{"formula": "Sc₂AsPSe₈", "sg": "C2, no. 5", "xc": "rVV10", "cell volume V (24 atoms) [Å³]": 624.6}
{"formula": "tin silicide (SnSi₂)", "sg": "P6/mmm, no. 191", "xc": "GFN1-xTB (tight binding)", "remark": "doubtful: it relaxed to a cell whose proportions differ from the given one's by over 8%", "cell volume V (3 atoms) [Å³]": 51.24}
{"formula": "CoAu3", "sg": "Pm-3m", "xc": "PBEsol", "remark": "not the ground state", "cell volume V (Z = 1) [Å³]": 62.20}
{"formula": "titanium telluride (Ti₂Te₃)", "sg": "P3̄m1, no. 164", "xc": "r²SCAN+rVV10", "cell volume V [Å³]": 134.0, "number of formula units Z": 1, "volume per atom [Å³]": 26.80}
{"formula": "intermetallic Ti₅GaAl₄", "sg": "P4/mmm, no. 123", "xc": "r2SCAN", "cell volume V [Å³]": 159.4, "number of formula units Z": 1, "volume per atom [Å³]": 15.94}
{"formula": "Cu₂SbPS₈", "sg": "C2, no. 5", "xc": "r²SCAN+D3(BJ)", "cell volume V [Å³]": 590.0, "number of formula units Z": 2, "volume per atom [Å³]": 24.58}
{"formula": "AgIrS2", "sg": "R3m", "xc": "PET-OMat-S (machine-learned potential)", "cell volume V (hexagonal axes) [Å³]": 215.7, "number of formula units Z": 3}
{"formula": "Na8Ga2O7", "sg": "P21/c", "xc": "r2SCAN", "cell volume V [Å³]": 892.8, "number of formula units Z": 4}
{"formula": "GeSiC₂", "sg": "P4̄m2, no. 115", "xc": "LAK", "cell volume V (4 atoms) [Å³]": 45.48}
{"formula": "SbAsO₂F₂", "sg": "P1, no. 1", "xc": "SevenNet-l3i5+D3(BJ) (machine-learned potential)", "cell volume V [Å³]": 101.3, "number of atoms in the cell": 6}
{"formula": "β-As₂Te₃", "sg": "R3̄m, no. 166", "xc": "r²SCAN+D4", "cell volume V (hexagonal axes, 15 atoms) [Å³]": 428.0}
{"formula": "WInO4", "sg": "C2/m", "xc": "SOGGA", "cell volume V (Z = 4) [Å³]": 286.3}
{"formula": "D0a MoNi₃", "xc": "PET-OMat-S (machine-learned potential)", "cell volume V (8 atoms) [Å³]": 94.42}
{"formula": "intermetallic PtAgCu₂", "sg": "P2/m, no. 10", "xc": "vdW-DF3-opt1", "cell volume V [Å³]": 55.58, "number of formula units Z": 1}
{"formula": "PbSnSeTe", "sg": "P6₃mc, no. 186", "xc": "r²SCAN+rVV10", "cell volume V (8 atoms) [Å³]": 303.7, "volume per atom [Å³]": 37.97}
{"formula": "RbCa₄AsO₃", "sg": "P6̄m2, no. 187", "xc": "PBE", "cell volume V [Å³]": 225.4, "number of formula units Z": 1, "volume per atom [Å³]": 25.05}
{"formula": "wurtzite AlSb", "xc": "r2SCAN", "cell volume V [Å³]": 118.2, "number of atoms in the cell": 4}
{"formula": "lithium tin lead iodide (Li₄SnPbI₈)", "sg": "P1̄, no. 2", "xc": "PBEsol", "cell volume V [Å³]": 464.6, "number of atoms in the cell": 14}
{"formula": "SrRh₂SiGe", "sg": "I4mm, no. 107", "xc": "HSE06", "cell volume V (10 atoms) [Å³]": 183.1, "volume per atom [Å³]": 18.31}
{"formula": "Sn₂AsBr", "sg": "Pmn2₁, no. 31", "xc": "rev-vdW-DF2", "cell volume V (8 atoms) [Å³]": 235.2}
{"formula": "Co2NiGa", "sg": "F-43m", "xc": "PBEsol", "cell volume V (Z = 4) [Å³]": 177.3}
{"formula": "intermetallic In₇Al", "sg": "Fm3̄m, no. 225", "xc": "PET-MAD-S 1.6 (machine-learned potential)", "cell volume V [Å³]": 793.5, "number of formula units Z": 4, "volume per atom [Å³]": 24.80}
{"formula": "Cs₂Ge₂Se₅", "sg": "C2/c, no. 15", "xc": "r²SCAN+rVV10", "cell volume V [Å³]": 2500, "number of atoms in the cell": 72}
{"formula": "CaCuGeH", "sg": "P4/nmm, no. 129", "xc": "BEEF-vdW", "cell volume V (Z = 2) [Å³]": 131.5}
{"formula": "CuAu-ordered Ga₂PAs", "sg": "P4̄m2, no. 115", "xc": "GFN1-xTB (tight binding)", "cell volume V [Å³]": 92.70, "number of atoms in the cell": 4}
{"formula": "GeBi₂Te₄", "sg": "R3m, no. 160", "xc": "rVV10", "cell volume V (hexagonal axes) [Å³]": 716.8, "number of atoms in the cell": 21, "volume per atom [Å³]": 34.13}
{"formula": "calcium tin arsenide (CaSn₂As₂)", "sg": "R3̄m, no. 166", "xc": "r²SCAN+rVV10", "cell volume V (hexagonal axes, 15 atoms) [Å³]": 388.9, "volume per atom [Å³]": 25.93}
{"formula": "Gd4Ni3Os3Ga2", "sg": "C2/m", "xc": "r2SCAN", "cell volume V (Z = 2) [Å³]": 410.4}
{"formula": "intermetallic FeRh₃Bi₁₂", "sg": "R3̄, no. 148", "xc": "r²SCAN+rVV10", "cell volume V (hexagonal axes) [Å³]": 1344, "number of formula units Z": 3}
{"formula": "intermetallic Cu₂PdSn", "sg": "P2₁/m, no. 11", "xc": "PBEsol", "cell volume V (Z = 2) [Å³]": 116.0}
{"formula": "Cs₄RbBiNbO₃", "sg": "Pca2₁, no. 29", "xc": "r²SCAN+rVV10", "cell volume V [Å³]": 1568, "number of formula units Z": 4}
{"formula": "MgGa₂GeO₆", "sg": "R3, no. 146", "xc": "r2SCAN", "cell volume V (hexagonal axes) [Å³]": 287.7, "number of formula units Z": 3}